DFT-r2SCAN predicts that Sr3Ag2Fe2O5S2 in I4/mmm has a mh* (ab plane) of 0.94 m_0.
r2SCAN+rVV10 predicts that germanium-tellurium-selenium glass (31 at.% Ge, 16 at.% Te and 53 at.% Se) (remark: a learned potential made the glass) has a density d of 4.51 g/cc.
r2SCAN+rVV10 predicts that Cs2Rb2CdP2 in R-3m has a me* (∥ ab) of 0.31 m_0 and an electron effective mass along [001] of 0.32 m_0.
DFT-r2SCAN predicts that Au4InSn2Bi in I4/mmm has a DOS at the Fermi level (SOC included) of 0.39 per eV per atom.
DFT-r2SCAN gives NASICON-type NaSn2(PO4)3 in R-3 a static εr of 6.9.
perturbation theory (r2SCAN) predicts that InTeS in P21/c has an electronic contribution to the dielectric constant as entered in AMSET of 11.0.
DFT-r2SCAN gives V6MoRu5 in Cmmm a 3d-projected local density of states at the Fermi level per eV per vanadium atom of 1.26, a 4d-projected local density of states at the Fermi level per eV per molybdenum atom of 0.22 and a 4d-projected local density of states at the Fermi level per eV per ruthenium atom of 0.50.
r2SCAN + spin-orbit coupling predicts that Rb2AuH in Cmcm has a valence-band spin splitting Δv of 0.00 meV, an α (VB spin splitting) of 0.00 eV Å, a CB spin splitting of 0.00 meV and a conduction-band spin-splitting coefficient α of 0.00 eV Å.
DFT-r2SCAN predicts that CrFeNi3 in C2/m has a principal EFG component Vzz at the Cr site of 0.29 ×10²¹ V/m², an EFG asymmetry parameter η at the Cr site of 0.66, a modulus of the chromium nuclear quadrupole coupling e²Qq/h of 1.04 MHz, a highest NQR transition frequency for Cr of 0.557 MHz, a principal EFG component Vzz at the Fe site of -1.52 ×10²¹ V/m² and an EFG asymmetry parameter η at the Fe site of 0.36.
r2SCAN with HSE06 band edges gives interstitial Mo in 4H-SiC in P63mc (in the growth that favours it most) a formation energy for EF in the middle of the band gap of 8.71 eV.
DFT-r2SCAN gives Hf3Ta3Si4 in Amm2 (uniaxial strain ε = +2% along [100]) a longest Ta bond length in the first coordination shell of 2.749 Å and a mean lateral strain ε_lat of -0.494 %.
r2SCAN+rVV10 predicts that Cd2SnSiAs4 in I-42m (at a temperature of 300 K) has a phonon frequency below which 50% of the heat is carried for a grain size of 100 nm of 47 cm^-1 and a phonon frequency below which 90% of the heat is carried for a grain size of 100 nm of 110 cm^-1.
DFT-r2SCAN gives Dy2Ni2In in Cmmm (remark: metallic, and in good metals electrons carry most of the heat) a bulk-to-shear modulus ratio of 2.17, a P-wave velocity VP of 3.87 km/s, a transverse acoustic velocity of 2.07 km/s, a Debye velocity of 2.31 km/s, a T_Debye of 253 K and a κL,min of 0.60 W m⁻¹ K⁻¹.
DFT-r2SCAN gives SrSnO3 (strontium stannate) in P4/mbm (remark: has imaginary modes) a lowest phonon frequency ω_min (imaginary shown as negative) of -106 cm^-1 and a highest phonon frequency ω_max of 776 cm^-1.
DFT (LDA) gives SiSe2 (silicon diselenide) in P21/c a calculated maximum bandgap in the neighbourhood of the Fermi energy of 2.172 eV and a calculated occupied-unoccupied gap of 2.172 eV. In experiments on SiSe2 (phase not stated), the band gap is 2.4 eV.
r2SCAN+SOC gives TiRh4Al3 in I4/mmm a formation energy of -1.11 eV atom⁻¹.